First-principles data

r2SCAN+rVV10 run on Na2O2·8H2O (C2/c) finished: volume = 8 Å³ per atom
r2SCAN with HSE06 band edges run on Sn2MgO5 (Cmcm), nitrogen on the oxygen site, site (0, 0.31, 0.06), multiplicity 8, Wyckoff letter f finished: unpaired electrons (charge +1) = 0.00, unpaired electrons (charge 0) = 1, unpaired electrons (charge -1) = 0.00
r2SCAN with HSE06 band edges run on TaNdSr2O6 (P2_1/c), lithium on the strontium site finished: unpaired electrons (charge +1) = 0.00, unpaired electrons (charge 0) = 1, unpaired electrons (charge -1) = 0.00
r2SCAN run on Ga3Th4La3 (P4bm) finished: density = 8.79 g/cm³, energy above competing phases = 74 meV/atom, cohesive energy = 4.75 eV/atom, states at Fermi level = 0.95 per eV per atom
r2SCAN run on FeMg14Y (Amm2) finished: site moments (Y) = -0.14 μB, site moments (Fe) = 3.04 μB
r2SCAN run on ScTlS2 (P6_3/mmc) finished: density = 5.61 g/cm³, energy above competing phases = -21 meV/atom, cohesive energy = 4.59 eV/atom
r2SCAN run on Co6Sc12Te (Im-3) finished: volume = 19 Å³ per atom
r2SCAN+U run on CrLaGeO5 (Pbam) finished: gap slope with pressure = 17.3 meV/GPa, theoretical gap slope with log volume = -3.11 eV, theoretical least direct gap slope with log volume = -3.12 eV, log moment slope with log volume = 0.17, hydrostatic bulk modulus = 180 GPa
r2SCAN run on MgHf4N5 (I4/m) finished: elastic constant (C11) = 520 GPa, elastic constant (C12) = 129 GPa, elastic constant (C13) = 115 GPa, elastic constant (C33) = 571 GPa, elastic constant (C44) = 161 GPa, elastic constant (C66) = 180 GPa
r2SCAN+rVV10 run on AgTl3K3Br8 (C2/m) finished: electron mass (along b) = 9.1 m_e, electron mass (normal to the ab plane) = 25 m_e, electron mass (along a) = 41 m_e
r2SCAN run on ScIrGa2 (Cmcm) finished: width of hyperbolic range = 0.00 eV, mean interband ε2 from 800 to 2500 nm = 29
r2SCAN+rVV10 run on TiRa3S5 (I4/mcm) finished: mean phonon frequency (Ra) = 64 cm-1, mean phonon frequency (Ti) = 304 cm-1, mean phonon frequency (S) = 197 cm-1
r2SCAN + spin-orbit coupling run on Al2SrSi2 (P-3m1), p-type carriers (remark: The undoped crystal's own electrons and holes change the coefficient by 10 μV/K or more up to 10²⁰ per cm³ at 300 K, up to 10²⁰ at 600 K and up to 10²¹ at 900 K, and the second set's often at heavier doping and lower temperature too. Those values, of which some even have their sign reversed, hang on the overlap, and on giving electrons and holes the same relaxation time. r2SCAN can close a real gap. HSE06 gives these bands no gap) finished: Seebeck coefficient at 900 K (doping 1e+18 per cm³) = -57 μV/K, Seebeck coefficient at 900 K (doping 1e+19 per cm³) = -56 μV/K, Seebeck coefficient at 900 K (doping 1e+20 per cm³) = -41 μV/K, Seebeck coefficient at 900 K (doping 1e+21 per cm³) = 71 μV/K
r2SCAN run on Mo5Pt3 (Cmmm) finished: bulk modulus = 288 GPa
HSE06 + spin-orbit coupling run on Sc2Te3 (R-3), p-type carriers finished: Seebeck coefficient at 600 K (doping 1e+18 per cm³) = 405 μV/K, Seebeck coefficient at 600 K (doping 1e+19 per cm³) = 260 μV/K, Seebeck coefficient at 600 K (doping 1e+20 per cm³) = 103 μV/K
r2SCAN run on In2PbO5 (Cmcm) finished: mean Bader charge (Pb) = 2.15 e, mean Bader charge (In) = 1.99 e, mean Bader charge (O) = -1.22 e